r2SCAN+rVV10 run on orthorhombic BaAu2SiS4 (space group I222, #23) finished: S_vib(50 K) = 56.0 J/(mol K), S_vib(100 K) = 120.0 J/(mol K), S_vib(200 K) = 216.0 J/(mol K), S_vib(298 K) = 284.0 J/(mol K), S_vib(600 K) = 414.4 J/(mol K), S_vib(1000 K) = 514.4 J/(mol K)
PBEsol run on tetragonal MgGeN2 (space group I-42d, #122) finished: relative permittivity ε_r (electronic contribution, averaged over directions) = 5.101, α_V/3 (300 K) = 3.881 ×10⁻⁶ K⁻¹, Grüneisen coefficient at a temperature of 300 K = 0.743, C_p at 300 K = 69.48 J/(mol K), entropy at 298.15 K = 58.80 J/(mol K), static refractive index n(0) averaged over directions = 2.259
r2SCAN run on monoclinic Li2MnPtO6 (space group C2, #5) finished: convex hull distance ΔE_hull = 160 meV atom⁻¹, atomization energy per atom = 4.29 eV/atom, DOS at E_F = 0.22 per eV per atom, bare electronic specific heat coefficient γ = 5.2 mJ/(mol K²), density ρ = 5.73 g/cm³, formation enthalpy with spin-orbit coupling = -1.395 eV/atom
r2SCAN run on hexagonal Ba3SrRe2O9 (space group P63/m, #176) finished: S_vib(50 K) = 46 J/(mol K), S_vib(100 K) = 135 J/(mol K), S_vib(200 K) = 286 J/(mol K), S_vib(298 K) = 402 J/(mol K), S_vib(600 K) = 638 J/(mol K), S_vib(1000 K) = 822 J/(mol K)